{"formula": "diamond-cubic Sn", "xc": "DFT-LDA", "cell volume V [Å³]": 271.4, "number of atoms in the cell": 8}
{"formula": "MoFe2Al", "sg": "Fm-3m", "xc": "MS2", "remark": "not the ground state", "cell volume V (16 atoms) [Å³]": 195.5, "volume per atom [Å³]": 12.22}
{"formula": "tetragonal intermetallic Zr5Ru4Ni", "sg": "P4/mmm", "xc": "DFT (PBEsol)", "cell volume V (10 atoms) [Å³]": 167.0}
{"formula": "cubic sodium indium chromium fluoride NaIn2CrF6", "sg": "Fm-3m", "xc": "DFT (PBE)", "cell volume V (Z = 4) [Å³]": 629.2}
{"formula": "millerite (NiS)", "xc": "PET-OMATPES (a learned potential that was trained on r2SCAN), at its own relaxed structure and not DFT's", "cell volume V (hexagonal axes, Z = 9) [Å³]": 245.3, "volume per atom [Å³]": 13.63}
{"formula": "cubic intermetallic Li2AgCd", "sg": "F-43m", "xc": "DFT (PBEsol)", "cell volume V (16 atoms) [Å³]": 269.9, "volume per atom [Å³]": 16.87}
{"formula": "PtGaAl", "sg": "P4/nmm", "xc": "r2SCAN meta-GGA", "cell volume V [Å³]": 103.4, "number of atoms in the cell": 6, "volume per atom [Å³]": 17.23}
{"formula": "monoclinic Fr5Cl2I3", "sg": "C2/m", "xc": "DFT (PBEsol)", "cell volume V [Å³]": 1038, "number of atoms in the cell": 20}